Calculated properties

Compound	Space group	Theory	Result
PrVO4 (praseodymium orthovanadate)	I4_1/amd	fully quasi-harmonic phonons in HSE06 (with r²SCAN's k-mesh correction)	mean linear thermal expansion at 300 K in the full quasi-harmonic approximation by HSE06 4.6 10⁻⁶/K
ReH6Cl12	P-1	r²SCAN+rVV10	energy above hull 21 meV/atom; cohesive energy 2.66 eV/atom; density 2.60 g/cm³; formation energy with spin-orbit coupling -0.675 eV/atom
SrCa4Bi2O2	Pmm2	SevenNet-0+D3(BJ) (machine-learned potential)	volume 24.8 Å³ per atom
Ti7Cl16	P2_1/c	r²SCAN+U	other spins edge below the valence band top 0.25 eV; other spins edge above the conduction band bottom 1.23 eV
Rb2HgPo	Fm-3m	r²SCAN+rVV10 shifted to the HSE06 gap	direct absorption at 589 nm 0.00 per μm; efficiency of an ideal solar cell 0.5 μm thick by direct absorption 14.4 %
Ag5Ga2Sn	Immm	r2SCAN	mean Bader charge (Ag) -0.10 e; mean Bader charge (Ga) 0.18 e; mean Bader charge (Sn) 0.13 e
Zr2(PO4)2(SO4)	Cc	r2SCAN	elastic constant (C46) -11.9 GPa
La4RhGe3	Pmm2	r2SCAN	states at the Fermi level 0.68 per eV per atom
Ba2Mg4InGe3	P-4m2	r2SCAN	calculated band gap 0.00 eV
Ag2PtBr8	C2/m	r²SCAN+rVV10	energy above hull 77 meV/atom; cohesive energy 2.47 eV/atom; density 5.10 g/cm³; formation energy with spin-orbit coupling -0.257 eV/atom
NdIrP	I41md	r2SCAN	mean Bader charge (Nd) 1.70 e; mean Bader charge (Ir) -1.01 e; mean Bader charge (P) -0.68 e
C5H6OS2	P2_1/c	r²SCAN+rVV10	shear modulus 5.3 GPa; Young's modulus 13.8 GPa; Poisson ratio 0.31; density 1.60 g/cm³; hydrostatic bulk modulus 11.5 GPa; universal anisotropy index 6.2